Simulation summary

SevenNet-l3i5 (machine-learned potential) predicts that orthorhombic Pb₃Ge₅ [Pmm2] has a cell volume V (8 atoms) of 243.3 Å³ and a volume per atom of 30.41 Å³.
PET-MAD-S 1.6 (machine-learned potential) gives Ni2Ge [Pnma] a cell volume V of 138.6 Å³ and a number of formula units Z of 4.